Computed values

DFT (PBEsol) predicts that ZrNbC2 [R-3m] (wavelength: 633, thickness: 10) has a b* component in CIE L*a*b* color space of -10, a metric chroma (C*) of 11, a planar-surface α$_{s}$ of 49 %, a visible light transmission (VLT) at 10 nm film thickness of 42 %, a width of the photon-energy range with indefinite permittivity of 0.00 eV and a variation of reflectance R with polarisation at 633 nm of 3 points.